DFT results

PBEsol+DMFT at 600 K with a fixed double counting, paramagnetic run on TaCoP (space group Pnma), double counting: fixed, kelvin: 600 finished: band gap of the paramagnetic state from DMFT = 0.0 eV, DMFT mass enhancement = 1.2, DMFT electronic specific heat coefficient per formula unit = 6.9 mJ/(mol K²), largest long-lived local moment along one axis in paramagnetic DMFT = 0.2 μB, largest unscreened (instantaneous) local moment along one axis within DMFT = 1.37 μB
PBEsol+DMFT at 600 K with a fixed double counting, paramagnetic run on HfTiCr2Ge2 (space group P-62m, hexagonal), double counting: fixed, kelvin: 600 finished: band gap of the paramagnetic state from DMFT = 0.0 eV, DMFT mass enhancement = 3.1, DMFT electronic specific heat coefficient per formula unit = 92.2 mJ/(mol K²), long-time local moment from DMFT = 1.8 μB, instantaneous local moment (DFT+DMFT) = 2.69 μB